[DFT (r2SCAN)] tetragonal Li2BeO2 (space group P42/nmc): unit cell volume (Z = 2) = 74.40 Å³, volume per atom = 7.440 Å³
[SevenNet-l3i5 (machine-learned potential)] Ga3AlAs4 (space group P3m1): unit cell volume (8 atoms) = 190.1 Å³
[DFT-PBEsol] cubic Ru4AlGa3 (space group Im-3m): unit cell volume (16 atoms) = 213.0 Å³, volume per atom = 13.31 Å³
[hybrid DFT (HSE06)] trigonal Li2Nb2Se3S (space group P3m1): unit cell volume (8 atoms) = 138.2 Å³, volume per atom = 17.28 Å³
[DFT (r2SCAN)] tetragonal Co2RhPt2 (space group I4/mmm): unit cell volume (10 atoms) = 135.3 Å³, volume per atom = 13.53 Å³
[rSCAN] tetragonal TiNiGe (space group P4/nmm): unit cell volume (Z = 2) = 83.39 Å³
[DFT (r2SCAN)] triclinic Ac2Si2S7 (space group P-1): unit cell volume (Z = 4) = 1068 Å³
[PET-OMat-S (machine-learned potential)] tetragonal GeS2 (space group I-42d): unit cell volume = 306.8 Å³, number of formula units Z = 4
[r2SCAN+U] monoclinic Li5Ni5Sn2O12 (space group C2): unit cell volume (Z = 2) = 446.9 Å³
[DFT (r2SCAN)] trigonal Ca6IrAu (space group P-31c): unit cell volume (16 atoms) = 565.1 Å³
[DFT (r2SCAN)] tetragonal YNb2Ru3 (space group P4/mmm): unit cell volume (6 atoms) = 103.7 Å³
[hybrid DFT (HSE06)] spinel CdAl2O4 (space group Fd-3m): unit cell volume (56 atoms) = 585.8 Å³, volume per atom = 10.46 Å³
[DFT (r2SCAN)] PtCdGa (space group P4/nmm): unit cell volume (6 atoms) = 116.7 Å³
[DFT (r2SCAN)] C15 CaPd2 (space group Fd-3m): unit cell volume (Z = 8) = 453.1 Å³, volume per atom = 18.88 Å³
[DFT (r2SCAN)] monoclinic Y5Rh2O12 (space group C2/m): unit cell volume = 496.9 Å³, number of formula units Z = 2, volume per atom = 13.08 Å³
[OFR2] tetragonal IrCoNi4Al6 (space group I4mm): unit cell volume (Z = 2) = 286.6 Å³
[DFT-PBEsol] hexagonal CaNi2Al3 (space group P6/mmm): unit cell volume (Z = 1) = 95.64 Å³
[SevenNet-l3i5 (machine-learned potential)] triclinic TiGe2S2O4 (space group P1): unit cell volume = 168.1 Å³, number of atoms in the cell = 9
[DFT (LDA)] monoclinic WMoTe4 (space group Cm): unit cell volume = 294.0 Å³, number of formula units Z = 2, volume per atom = 24.50 Å³
[DFT-PBEsol] Ag7Pb (space group Fm-3m): unit cell volume = 572.1 Å³, number of formula units Z = 4, volume per atom = 17.88 Å³
[MACE-MPA-0 (machine-learned potential)] trigonal TaNbMo (space group P3m1): unit cell volume (3 atoms) = 51.78 Å³
[rev-vdW-DF2] monoclinic In2Se2S (space group Cm): unit cell volume (Z = 4) = 538.5 Å³
[WC] gray As: unit cell volume (hexagonal axes, 6 atoms) = 126.0 Å³, volume per atom = 21.00 Å³
[optB88-vdW] trigonal BaTiSe3 (space group P3m1): unit cell volume = 137.8 Å³, number of formula units Z = 1